According to MACE-MPA-0 (machine-learned potential), monoclinic HfSnO<sub>4</sub> (hafnium tin oxide) in No. 14 has a cell volume (12 atoms) of 151.9 Å³. According to r2SCAN meta-GGA, tetragonal NpIr<sub>2</sub>Si<sub>2</sub> (neptunium iridium silicide) in No. 139 has a unit-cell volume (Z = 2) of 174.2 Å³.